Calculated properties

- LiErS2 (R-3m): DFT-PBEsol unit cell volume (hexagonal axes, 12 atoms) 230.4 Å³
- phosphorus pentaselenide (P2Se5) (P2_1/c): DFT-PBE unit cell volume 916.7 Å³, number of formula units Z 4
- Pb3SnTeS3 (P4/mmm): DFT-PBE unit cell volume 229.3 Å³, number of atoms in the cell 8, volume per atom 28.67 Å³
- BiSbTe3 (P2/m): PET-OMAD-S+D3(BJ) (machine-learned potential) unit cell volume 305.8 Å³, number of formula units Z 2
- Zn2STe (P3m1): Stillinger-Weber (force field) unit cell volume 290.1 Å³, number of formula units Z 3, volume per atom 24.17 Å³
- SiSn (Imm2): GFN1-xTB (tight binding) unit cell volume 229.2 Å³, number of formula units Z 4
- BaCrNiAs2 (I-4m2): SevenNet-l3i5 (machine-learned potential) unit cell volume (10 atoms) 211.5 Å³
- PbLa2SnO6 (R3): DFT-r2SCAN unit cell volume (hexagonal axes, 30 atoms) 486.9 Å³
- MgAl2Se4 (I-42m): PET-MAD-S 1.6 (machine-learned potential) unit cell volume 352.6 Å³, number of atoms in the cell 14
- KNa2HfF8 (P2/m): DFT-r2SCAN unit cell volume (12 atoms) 184.9 Å³
- RbNbB2O6 (Cc): DFT-r2SCAN unit cell volume (Z = 4) 555.6 Å³
- GeC5 (P3m1): DFT-r2SCAN unit cell volume 46.13 Å³, number of atoms in the cell 6